First-principles data

Within r2SCAN+rVV10, the (001) surface of Ca3MgTe4 (P4/mmm) (ending in CaTe over MgTe, from the bulk band edges) is found to have a surface electron affinity χ of 2.5 eV.
A (10-10)-oriented surface of hexagonal InN (film 12.3 angstroms in thickness) was studied in LDA, where its surface electron affinity χ equals 5.3 eV. Measurements on InN (P63mc) find a surface electron affinity of 5.8 eV (approximate value).
Within PBEsol, a (010)-oriented surface of In5NP3As (Cm) (film 6.1 angstroms in thickness) is found to have a surface electron affinity χ of 4.4 eV.
Within HSE06, the (001) surface of MgNb2S4 (Pnnm) (5.0 Å film) (remark: doubtful) is found to have a surface electron affinity χ of 4.4 eV.